| Compound | Symmetry | Functional | Surface energy [J/m²] |
|---|---|---|---|
| Ti9O2N8 (0001) surface | R-3m | DFT (r2SCAN) | 0.04 |